Simulation summary

orthorhombic LaAu3Al2 (Cmmm) by r2SCAN meta-GGA -> Vzz at the La nucleus 7.98 ×10²¹ V/m², asymmetry parameter η of the La EFG tensor 0.44, unsigned quadrupole coupling constant (QCC) of La 39.8 MHz, position of the highest-frequency peak in the lanthanum NQR spectrum 8.35 MHz, Vzz at the Al nucleus 0.82 ×10²¹ V/m², asymmetry parameter η of the Al EFG tensor 0.45